Calculated properties

Pd3SeS5 (R3, rhombohedral)
functional: r2SCAN+D3(BJ)
cell volume V (hexagonal axes, Z = 3): 480.1 Å³

Sn2AgZnSr (I-4m2, tetragonal)
functional: PBEsol
unit-cell volume: 243.6 Å³
number of atoms in the cell: 10

Ni2CoTa (Fmmm, orthorhombic)
functional: EAM (force field)
unit cell volume (16 atoms): 192.4 Å³

PbSrSi2O6 (P4/mmm, tetragonal)
functional: PBEsol
unit cell volume (Z = 1): 100.4 Å³
volume per atom: 10.04 Å³